Simulation summary

optB86b-vdW run on Y4As3N in Pm-3m, #221 (remark: doubtful: the cell and its end members may not have kept one structure) finished: excess enthalpy over a mechanical mixture of Fm-3m YN and Fm-3m YAs = 301.2 meV atom⁻¹